Formula; Space group; Method; Result
M'-type TaErO4; -; r2SCAN meta-GGA; unit cell volume (Z = 2) 143.6 Å³
AlFeMn2V2; Cmcm, orthorhombic; DFT (PBEsol); "unit cell volume 288.2 Å³; number of atoms in the cell 24"
CoIrMoW; Pmmm, orthorhombic; DFT-LDA; "cell volume 53.86 Å³; number of atoms in the cell 4"
Bi3Ca3As2PSeS2; P1, triclinic; HSE06 hybrid DFT; unit cell volume (12 atoms) 310.7 Å³
Ge4Si7C; P3m1, trigonal; DFT (PBEsol); "volume of the unit cell 230.8 Å³; number of atoms in the cell 12"
Al2Cu3Ag3; R-3m, rhombohedral; PET-OMat-S (machine-learned potential); "volume of the conventional unit cell (hexagonal axes) 354.3 Å³; number of atoms in the cell 24; volume per atom 14.76 Å³"
TiNbAlC; P-3m1; DFT (PBEsol); "unit cell volume 112.0 Å³; number of atoms in the cell 8"
chalcopyrite CuGaS2; I-42d; CHGNet 0.3.0 (machine-learned potential); unit cell volume (Z = 4) 305.5 Å³